monoclinic ordered In0.5Ga0.25Al0.25Te [C2, monoclinic], holes by HSE06 + spin-orbit coupling -> maximum PF/τ at 300 K 12 ×10¹⁰ W/(m K² s), maximum PF/τ at 600 K 29 ×10¹⁰ W/(m K² s), maximum PF/τ at 900 K 51 ×10¹⁰ W/(m K² s)
TeSe2 [C2], holes by r²SCAN + spin-orbit coupling (remark: The undoped crystal's own electrons and holes change the coefficient by 10 μV/K or more up to 10¹⁹ per cm³ at 900 K, and the second set's often at heavier doping and lower temperature too. Those values hang on the gap, and on giving electrons and holes the same relaxation time. r2SCAN usually makes a gap too narrow. HSE06 gives these bands a gap of 1.05 eV) -> maximum PF/τ at 300 K 32 ×10¹⁰ W/(m K² s), maximum PF/τ at 600 K 76 ×10¹⁰ W/(m K² s), maximum PF/τ at 900 K 120 ×10¹⁰ W/(m K² s)
tetragonal Sn2CsCl5 [I4/mcm, tetragonal], conduction-band electrons by HSE06 + spin-orbit coupling -> maximum PF/τ at 300 K 23 ×10¹⁰ W/(m K² s), maximum PF/τ at 600 K 43 ×10¹⁰ W/(m K² s), maximum PF/τ at 900 K 60 ×10¹⁰ W/(m K² s)
monoclinic ordered Sr0.2Ca0.8Se [C2/m, monoclinic], conduction-band electrons by HSE06 + spin-orbit coupling -> maximum PF/τ at 300 K 10 ×10¹⁰ W/(m K² s), maximum PF/τ at 600 K 29 ×10¹⁰ W/(m K² s), maximum PF/τ at 900 K 50 ×10¹⁰ W/(m K² s)